First-principles data

HSE06 hybrid DFT gives La4Al6O15 (C2/c) an electronic dielectric constant of 3.25, an index of refraction of 1.80, a birefringence of 0.017, a normal-incidence reflectance below the band gap of 0.082 and a clamped-ion polarisability of 34.6 Å³ per formula unit. GAM gives Sr3Cd2SnGe (C2/m) (remark: doubtful: it includes the strain energy of another functional's geometry) a ΔE vs. Imm2 order of -2.288 meV per atom. r2SCAN meta-GGA predicts that Li3Pm2SmS6 (C2/m) has an effective mass of electrons of 0.47 mₑ. r2SCAN+rVV10 predicts that amorphous Hf75Sr19Al6 oxynitride with 28% N (remark: a learned potential made the glass) has a Cahill-Pohl lower limit to the thermal conductivity at room temperature of 0.83 W/(m K), a high-temperature limit of the Cahill-Pohl minimum thermal conductivity of 0.91 W/(m K), a longitudinal speed of sound of 4.61 km s⁻¹ and a S-wave velocity of 2.41 km s⁻¹. r2SCAN meta-GGA gives cubic YHO (F-43m) an energy above the ground-state hull of 0.0 meV per atom, a cohesive energy (E_coh) of 5.60 eV/atom and a crystallographic density Dx of 4.79 g/cc. r2SCAN+rVV10 gives Cs2TlLaO4 (I-4) an electric field gradient Vzz at Tl of 22.3 ×10²¹ V/m², an asymmetry parameter of the electric field gradient at Tl of 0.00, an electric field gradient Vzz at La of 12.0 ×10²¹ V/m², an asymmetry parameter of the electric field gradient at La of 0.00, a magnitude of the La quadrupole coupling constant of 59.7 MHz and a La NQR frequency ν_NQR (highest line) of 12.8 MHz. r2SCAN+rVV10 gives C8H8Ag2N6O7S (Cc) a mean Bader basin volume V_Bader of Ag of 20.6 Å³, a mean Bader basin volume V_Bader of C of 9.2 Å³, a mean Bader basin volume V_Bader of O of 15.7 Å³, a mean Bader basin volume V_Bader of N of 10.6 Å³, a mean Bader basin volume V_Bader of H of 4.7 Å³ and a mean Bader basin volume V_Bader of S of 23.7 Å³. r2SCAN+rVV10 with HSE06 band edges predicts that a tellurium antisite on the gallium site in chalcopyrite CuGaTe2 has a (-2/-3) thermodynamic transition level above the valence band edge of 1.30 eV and a (-2/-3) thermodynamic transition level below the conduction band edge of 0.09 eV. r2SCAN with HSE06 band edges gives a germanium antisite on the magnesium site in MgGeTeO6 (P-31c) (remark: further charges may be stable) a (+2/0) thermodynamic transition level above the valence band edge of 3.08 eV and a (+2/0) thermodynamic transition level below the conduction band edge of 1.65 eV. r2SCAN with HSE06 band edges gives a vacancy on the zirconium sublattice in scheelite-type ZrGeO4 (remark: further charges may be stable) a (+3/+1) thermodynamic transition level above the valence band edge of 1.04 eV, a (+3/+1) thermodynamic transition level below the conduction band edge of 4.74 eV, a (+1/0) thermodynamic transition level above the valence band edge of 1.32 eV, a (+1/0) thermodynamic transition level below the conduction band edge of 4.46 eV, a (0/-4) thermodynamic transition level above the valence band edge of 1.85 eV and a (0/-4) thermodynamic transition level below the conduction band edge of 3.93 eV. r2SCAN+U gives a statistically disordered mixed crystal of Ni2.167Zn0.833V2O8 (Cmce) a formation energy of -1.95 eV/atom. r2SCAN meta-GGA predicts that zinc at the silver position (site 1 of 3) in SrMg2Ag9 (C2/m) (1 in 27) has an average DOS within approximately ±0.4 eV of the Fermi level of 0.325 states/eV per atom.